{"formula": "Sr2AgSbO6", "sg": "P21/c", "xc": "DFT-r2SCAN", "shortest Sb–O distance [Å]": 1.94, "shortest Ag–O distance [Å]": 2.00, "shortest Sr–O distance [Å]": 2.44}
{"formula": "KCuZrTe2S", "sg": "Cmcm, No. 63", "xc": "r²SCAN+rVV10", "shortest Cu–S distance [Å]": 2.33, "shortest Cu–Te distance [Å]": 2.58, "shortest Zr–S distance [Å]": 2.66, "shortest K–S distance [Å]": 3.29}
{"formula": "C7H6N2O3", "sg": "P21/c, No. 14", "xc": "r²SCAN+rVV10", "shortest H–O distance [Å]": 0.99, "shortest C–H distance [Å]": 1.08, "shortest O–N distance [Å]": 1.23, "shortest C–N distance [Å]": 1.28, "C–C nearest-neighbor distance [Å]": 1.39}
{"formula": "Y2SeBr2", "sg": "R-3m", "xc": "r²SCAN+rVV10", "shortest Y–Se distance [Å]": 2.79, "shortest Y–Br distance [Å]": 2.94}
{"formula": "C13H10N2O6S", "sg": "P-1, No. 2", "xc": "r²SCAN+rVV10", "shortest H–O distance [Å]": 1.01, "shortest H–N distance [Å]": 1.03, "shortest C–H distance [Å]": 1.08, "shortest O–N distance [Å]": 1.22, "shortest C–O distance [Å]": 1.25, "C–C nearest-neighbor distance [Å]": 1.38}
{"formula": "SrSc2Ir9", "sg": "R-3m, No. 166", "xc": "DFT-r2SCAN", "Ir–Ir nearest-neighbor distance [Å]": 2.60, "shortest Sc–Ir distance [Å]": 2.98, "shortest Sr–Ir distance [Å]": 3.04}
{"formula": "HoErY2N4", "sg": "P2/m", "xc": "DFT-r2SCAN", "shortest Er–N distance [Å]": 2.42, "shortest Ho–N distance [Å]": 2.43, "shortest Y–N distance [Å]": 2.44}
{"formula": "CuGeF6", "sg": "P21/c, No. 14", "xc": "DFT-r2SCAN", "shortest Ge–F distance [Å]": 1.76, "shortest Cu–F distance [Å]": 1.92}